First-principles data

| crystal | space group | system | functional | result |
|---|---|---|---|---|
| triclinic C<sub>30</sub>H<sub>18</sub>CuN<sub>2</sub>O<sub>8</sub>Re<sub>2</sub>S<sub>10</sub> | P-1, #2 | - | r²SCAN+rVV10 | absolute value of the nuclear quadrupole coupling constant of copper 64.9 MHz; highest nuclear quadrupole resonance frequency of copper 32.8 MHz; electric field gradient V<sub>zz</sub> at Re 11.1 ×10²¹ V/m²; EFG asymmetry parameter η at the Re site 0.38; absolute value of the nuclear quadrupole coupling constant of rhenium 520 MHz; highest nuclear quadrupole resonance frequency of rhenium 152 MHz |
| hexagonal titanium palladium germanide TiPdGe | P-62m, #189 | +2.4% uniaxial strain along [0001] | hybrid DFT (HSE06) | theoretical bandgap energy 0.00 eV |